Simulation summary

Crystal  Space group  Method  Result
Cu₂La  #191  SevenNet-0 (machine-learned potential)  volume of the unit cell 61.66 Å³; number of formula units Z 1
Se₄SnTa  #12  r²SCAN+D3(BJ)  unit cell volume 299.5 Å³; number of formula units Z 2
K2CaCl4  C2/m  vdW-DF3-opt2  unit cell volume (Z = 2) 385.3 Å³
AuCuPt₄Sn₂  #38  r²SCAN+rVV10  conventional cell volume 259.5 Å³; number of formula units Z 2; volume per atom 16.22 Å³
AlN₅Sc₃Y  #107  SCAN  conventional cell volume 232.5 Å³; number of atoms in the cell 20
HfN₄ScTi₂  #10  r2SCAN meta-GGA  volume of the unit cell (8 atoms) 83.78 Å³; volume per atom 10.47 Å³
S₂SeZn₃  #9  r²SCAN+rVV10  volume of the conventional unit cell 487.9 Å³; number of atoms in the cell 24
As₃La₂PRh₄  #115  r2SCAN meta-GGA  unit cell volume (10 atoms) 182.3 Å³; volume per atom 18.23 Å³
La₂MgO₄  #139  SevenNet-l3i5 (machine-learned potential)  volume of the unit cell (Z = 2) 193.4 Å³
elpasolite Cl₆Cs₂LiLu  -  optB88-vdW  cell volume (Z = 4) 1113 Å³; volume per atom 27.81 Å³
MgO₃Sn  #74  MACE-MPA-0+D3(BJ) (machine-learned potential)  conventional cell volume 230.3 Å³; number of atoms in the cell 20
W2CoPtNi2  P4mm  DFT (PBEsol)  cell volume V 77.25 Å³; number of formula units Z 1
KNaSi10O21  P2/c  r²SCAN+rVV10  unit cell volume 893.6 Å³; number of formula units Z 2
S₂SeTeZn₄  #123  r2SCAN meta-GGA  volume of the unit cell 151.1 Å³; number of formula units Z 1; volume per atom 18.89 Å³
Co₃RuSc₂  #166  SCAN+rVV10  cell volume (hexagonal axes) 254.7 Å³; number of atoms in the cell 18
GePtRuSi  #31  SevenNet-0 (machine-learned potential)  conventional cell volume (Z = 2) 121.5 Å³
MgSn₃Sr  #119  revTPSS  volume of the unit cell 291.3 Å³; number of formula units Z 2; volume per atom 29.13 Å³
Nb₁₄PtV  #123  r2SCAN meta-GGA  volume of the unit cell 280.2 Å³; number of formula units Z 1; volume per atom 17.51 Å³
BiFe₂O₆Ti  #146  DFT (PBEsol)  volume of the conventional unit cell (hexagonal axes, 30 atoms) 338.0 Å³; volume per atom 11.27 Å³
FeGaMgO₄  #74  r²SCAN+U  unit cell volume (28 atoms) 297.1 Å³; volume per atom 10.61 Å³
Hf4InC2As  P-6m2  r2SCAN meta-GGA  cell volume V 133.8 Å³; number of atoms in the cell 8
elpasolite F₆GaKRb₂  -  r2SCAN meta-GGA  volume of the unit cell 679.2 Å³; number of atoms in the cell 40; volume per atom 16.98 Å³
Mg2PbS3  P-3m1  PET-MAD-S 1.6 (machine-learned potential)  unit-cell volume (Z = 1) 123.2 Å³; volume per atom 20.54 Å³
TiNbN2  Pmm2  r2SCAN meta-GGA  unit cell volume (Z = 1) 41.18 Å³; volume per atom 10.29 Å³
Ba3Ti2O7  Imm2  PET-MAD-S 1.6+D3(BJ) (machine-learned potential)  unit cell volume (Z = 2) 339.3 Å³
Pb₃Sn  #8  SevenNet-l3i5 (machine-learned potential)  unit cell volume (8 atoms) 340.5 Å³
AlF₅Zn  #15  r2SCAN meta-GGA  unit cell volume 319.5 Å³; number of atoms in the cell 28
AlB₄Ca  #65  r2SCAN meta-GGA  volume of the conventional unit cell (Z = 4) 244.1 Å³; volume per atom 10.17 Å³
Ti2Ga  P63/mmc  SCAN  cell volume V 95.70 Å³; number of formula units Z 2; volume per atom 15.95 Å³
Mo₆PbS₈ Chevrel phase  -  r2SCAN meta-GGA  cell volume V (hexagonal axes) 864.0 Å³; number of atoms in the cell 45
C15 V₂Zr  #227  LAK  unit cell volume 441.1 Å³; number of formula units Z 8; volume per atom 18.38 Å³
LiAgAl2Te4  I-42m  HSE06 hybrid DFT  cell volume 482.0 Å³; number of atoms in the cell 16